compound & space group & theory & electron affinity (EA) of a single layer [eV] & layer thickness d (between outermost atomic centres) [Å] & bulk interlayer spacing [Å] & closest atomic contact between neighboring layers [Å] \\
\hline
monoclinic platinum iodide PtI$_2$ & No. 14 & r2SCAN+rVV10 & 4.05 & 6.00 & 6.49 & 3.51 \\
Sn(SO4)2·2H2O & P21/c & r2SCAN+rVV10 & 4.07 & 4.89 & 6.65 & 1.60 \\